{"compound": "Au2 Ge1 S3", "space_group": "Cmc21, #36", "method": "r2SCAN+rVV10", "theoretical electronic band gap of a single layer [eV]": 1.66, "theoretical minimum direct band gap of the monolayer [eV]": 1.66, "theoretical SOC-included band gap Eg of the monolayer [eV]": 1.53}
{"compound": "Sn2Se3S", "space_group": "Pmn21", "method": "DFT-HSE06", "theoretical electronic band gap of a single layer [eV]": 1.53}
{"compound": "Te2 V1", "space_group": "R-3m, #166", "method": "DFT-HSE06", "theoretical electronic band gap of a single layer [eV]": 0.61}
{"compound": "As3 Se4", "space_group": "R-3m, #166", "method": "r2SCAN+rVV10", "theoretical electronic band gap of a single layer [eV]": 0.00}
{"compound": "Mn1 O8 Pt3", "space_group": "R-3m, #166", "method": "DFT-HSE06", "theoretical electronic band gap of a single layer [eV]": 2.97}
{"compound": "Fe1 Y1", "space_group": "R-3m, #166", "method": "r2SCAN+rVV10", "theoretical electronic band gap of a single layer [eV]": 0.00}
{"compound": "La4AuO4I3", "space_group": "Amm2", "method": "DFT-HSE06", "theoretical electronic band gap of a single layer [eV]": 3.03}
{"compound": "CaPaBr6", "space_group": "C2/m", "method": "r2SCAN+rVV10", "theoretical electronic band gap of a single layer [eV]": 1.18, "theoretical minimum spin-conserving direct band gap of the monolayer [eV]": 1.18, "theoretical SOC-included band gap Eg of the monolayer [eV]": 0.97}